Calculated properties

La₂PtAg (space group P2₁/m, No. 11) | r2SCAN | elastic constant C46: 0.7 GPa
CaTlSbBr₆ (space group P312, No. 149) | r2SCAN | ΔEf: -1.41 eV atom⁻¹